Simulation summary

MgP4 in P21/c, at 7.5 GPa; DFT-PBEsol (remark: without LO-TO splitting); highest phonon wavenumber at q = 0 (without LO–TO splitting): 507 1/cm